{"compound": "Cl8KPbPu2", "space_group": "P2/m", "method": "r²SCAN+U", "band centre from the Fermi level (filled shells, Pu 6d) [eV]": -5.54, "electrons per atom (filled shells, Pu 5f)": 5.6, "band centre from the Fermi level (filled shells, Pu 5f) [eV]": -1.45, "electrons per atom (filled shells, Cl 3p)": 5.4, "band centre from the Fermi level (filled shells, Cl 3p) [eV]": -5.09}
{"compound": "AlS2Se3Y6", "space_group": "C2/m", "method": "r2SCAN", "band centre from the Fermi level (filled shells, S 3p) [eV]": -5.46}
{"compound": "Cr2Li3Te6U", "space_group": "C2/m", "method": "r²SCAN+rVV10", "band centre from the Fermi level (filled shells, Te 5s) [eV]": -11.44, "electrons per atom (filled shells, Te 5p)": 4.7, "band centre from the Fermi level (filled shells, Te 5p) [eV]": -3.06}
{"compound": "Sn4SbTe3", "space_group": "I4/mmm", "method": "r²SCAN+rVV10", "band centre from the Fermi level (filled shells, Sb 5p) [eV]": -2.75, "electrons per atom (filled shells, Te 5s)": 1.8, "band centre from the Fermi level (filled shells, Te 5s) [eV]": -11.54, "electrons per atom (filled shells, Te 5p)": 4.3, "band centre from the Fermi level (filled shells, Te 5p) [eV]": -3.10}
{"compound": "Y5SiTe4", "space_group": "I4/m", "method": "r²SCAN+rVV10", "band centre from the Fermi level (filled shells, Te 5p) [eV]": -4.39}
{"compound": "Cu6SnWS8", "space_group": "P-4m2", "method": "r2SCAN", "band centre from the Fermi level (filled shells, W 5d) [eV]": -3.92, "electrons per atom (filled shells, S 3p)": 4.8, "band centre from the Fermi level (filled shells, S 3p) [eV]": -4.26}
{"compound": "GeSb4Se4", "space_group": "P-3m1", "method": "r²SCAN+rVV10", "band centre from the Fermi level (filled shells, Sb 5p) [eV]": -3.79, "electrons per atom (filled shells, Se 4p)": 4.4, "band centre from the Fermi level (filled shells, Se 4p) [eV]": -3.64}
{"compound": "CsI6Np", "space_group": "R-3m", "method": "r²SCAN+U", "band centre from the Fermi level (filled shells, I 5p) [eV]": -1.31}
{"compound": "GaS8Ti5", "space_group": "C2/m", "method": "r2SCAN", "band centre from the Fermi level (filled shells, S 3p) [eV]": -4.10}
{"compound": "Bi2La3Se", "space_group": "P-3m1", "method": "r²SCAN+rVV10", "band centre from the Fermi level (filled shells, Bi 6p) [eV]": -2.15, "electrons per atom (filled shells, Se 4p)": 4.5, "band centre from the Fermi level (filled shells, Se 4p) [eV]": -4.30}
{"compound": "Se2TeZr", "space_group": "P2_1/m", "method": "r²SCAN+rVV10", "band centre from the Fermi level (filled shells, Se 4p) [eV]": -3.09}
{"compound": "CaLa5Sb6", "space_group": "C2/m", "method": "r²SCAN+rVV10", "band centre from the Fermi level (filled shells, Sb 5p) [eV]": -1.19}
{"compound": "Bi5In5Mg2", "space_group": "C2/m", "method": "r²SCAN+rVV10", "band centre from the Fermi level (filled shells, Bi 6p) [eV]": -2.70}
{"compound": "CuPuRbSe2Te", "space_group": "P2_1/m", "method": "r²SCAN+rVV10", "band centre from the Fermi level (filled shells, Pu 5f) [eV]": -1.41, "electrons per atom (filled shells, Te 5s)": 1.8, "band centre from the Fermi level (filled shells, Te 5s) [eV]": -10.90, "electrons per atom (filled shells, Te 5p)": 4.6, "band centre from the Fermi level (filled shells, Te 5p) [eV]": -2.35, "electrons per atom (filled shells, Se 4p)": 4.6}
{"compound": "AuGeP2", "space_group": "I-42d", "method": "r2SCAN", "band centre from the Fermi level (filled shells, P 3p) [eV]": -3.89}
{"compound": "Na2PaS4Ti", "space_group": "P2/m", "method": "r2SCAN", "band centre from the Fermi level (filled shells, S 3p) [eV]": -4.15}
{"compound": "CuGaTe3Ti", "space_group": "P2_1/m", "method": "r²SCAN+rVV10", "band centre from the Fermi level (filled shells, Ti 3d) [eV]": -2.47, "electrons per atom (filled shells, Te 5s)": 1.8, "band centre from the Fermi level (filled shells, Te 5s) [eV]": -11.83, "electrons per atom (filled shells, Te 5p)": 4.4, "band centre from the Fermi level (filled shells, Te 5p) [eV]": -3.38}
{"compound": "CuSbSe2", "space_group": "Pm", "method": "r²SCAN+rVV10", "band centre from the Fermi level (filled shells, Se 4p) [eV]": -3.45}
{"compound": "Y4SiAs2Se", "space_group": "I-4m2", "method": "r2SCAN", "band centre from the Fermi level (filled shells, As 4p) [eV]": -2.47, "electrons per atom (filled shells, Se 4p)": 4.6, "band centre from the Fermi level (filled shells, Se 4p) [eV]": -4.25}
{"compound": "Bi4La5Sb", "space_group": "I4/m", "method": "r²SCAN+rVV10", "band centre from the Fermi level (filled shells, Bi 6p) [eV]": -1.66, "electrons per atom (filled shells, Sb 5s)": 1.5, "band centre from the Fermi level (filled shells, Sb 5s) [eV]": -8.59, "electrons per atom (filled shells, Sb 5p)": 3.8, "band centre from the Fermi level (filled shells, Sb 5p) [eV]": -1.78}
{"compound": "BaCoS3U", "space_group": "Cmcm", "method": "r2SCAN", "band centre from the Fermi level (filled shells, U 5f) [eV]": -1.00, "electrons per atom (filled shells, S 3p)": 4.8, "band centre from the Fermi level (filled shells, S 3p) [eV]": -4.48}
{"compound": "Y8GeP3Se4", "space_group": "R-3m", "method": "r2SCAN", "band centre from the Fermi level (filled shells, P 3p) [eV]": -3.34, "electrons per atom (filled shells, Se 4p)": 4.7, "band centre from the Fermi level (filled shells, Se 4p) [eV]": -4.68}
{"compound": "PSU2", "space_group": "R-3m", "method": "r2SCAN", "band centre from the Fermi level (filled shells, S 3p) [eV]": -5.05}